First-principles data

compound & symmetry & functional & result \\
\hline
monoclinic BiZnMg$_3$ & P2$_1$/m & r²SCAN & unit cell volume 229.8 Å³; number of atoms in the cell 10 \\
trigonal Al$_3$Cu$_2$ & P$\bar{3}$m1 & r²SCAN & unit cell volume 72.61 Å³; number of atoms in the cell 5 \\
B20 CoSi & - & GGA-PBEsol & unit cell volume (8 atoms) 84.90 Å³ \\
HfNbFe4 & F-43m & SevenNet-0 (machine-learned potential) & unit cell volume 331.4 Å³; number of atoms in the cell 24 \\
hexagonal NbBaS$_3$ & P6$_3$/mmc & r²SCAN & unit cell volume 237.2 Å³; number of atoms in the cell 10 \\
tetragonal Ta$_2$MgN$_4$ & P4$_1$2$_1$2 & r²SCAN & unit cell volume 341.6 Å³; number of atoms in the cell 28; volume per atom 12.20 Å³ \\
AlI2Br & Cmc21 & r2SCAN+D4 & unit cell volume 647.8 Å³; number of formula units Z 4; volume per atom 40.49 Å³ \\
trigonal MoLa$_2$O$_6$ & P$\bar{3}$ & r²SCAN & unit cell volume (9 atoms) 113.7 Å³ \\
cubic BiSrBaSbO$_6$ & F$\bar{4}$3m & r²SCAN & unit cell volume (Z = 4) 619.6 Å³ \\
cubic HgMg$_2$Ge & Fm$\bar{3}$m & GGA-PBEsol & unit cell volume (Z = 4) 314.9 Å³ \\
monoclinic Zn$_2$Cd$_4$Se$_3$STe$_2$ & Cm & MACE-MPA-0 (machine-learned potential) & unit cell volume (Z = 2) 709.1 Å³ \\
orthorhombic VRbO$_3$ & Pbcm & r²SCAN & unit cell volume 344.2 Å³; number of formula units Z 4 \\
orthorhombic NbTi & Cmmm & optB86b-vdW & unit cell volume 68.63 Å³; number of atoms in the cell 4; volume per atom 17.16 Å³ \\
trigonal ZrTi$_3$Hf$_2$N$_6$ & P$\bar{3}$m1 & GGA-PBEsol & unit cell volume (12 atoms) 125.4 Å³ \\
tetragonal SiS$_2$ & P4$_2$/nmc & PBE+D3(BJ) & unit cell volume (Z = 2) 123.0 Å³; volume per atom 20.51 Å³ \\
PtS2 & R-3m & rev-vdW-DF2 & unit cell volume (hexagonal axes, 18 atoms) 342.8 Å³ \\
CoAgSn6 & R-3 & PET-OMat-S (machine-learned potential) & unit cell volume (hexagonal axes, 24 atoms) 594.5 Å³; volume per atom 24.77 Å³ \\
monoclinic Sn$_2$HfS$_6$ & C2/m & PET-OMat-S+D3(BJ) (machine-learned potential) & unit cell volume (18 atoms) 401.8 Å³ \\
monoclinic Nb$_2$Sr$_3$CS$_4$ & Pm & r²SCAN & unit cell volume (80 atoms) 1803 Å³ \\
rhombohedral SnAu$_2$U & R$\bar{3}$m & GGA-PBEsol & unit cell volume (hexagonal axes, Z = 3) 251.1 Å³; volume per atom 20.92 Å³ \\
Mn3Fe2RuNi3Ga3 & Imm2 & r2SCAN+rVV10 & unit cell volume 286.0 Å³; number of atoms in the cell 24 \\
marcasite-type OsSb$_2$ & - & r2SCAN-L & unit cell volume (Z = 2) 132.1 Å³; volume per atom 22.02 Å³ \\
trigonal MnSrSeO$_6$ & P312 & GGA-PBEsol & unit cell volume 112.6 Å³; number of formula units Z 1 \\
L12 Pt3Zn & Pm-3m & GGA-PBE & unit cell volume 60.63 Å³; number of atoms in the cell 4 \\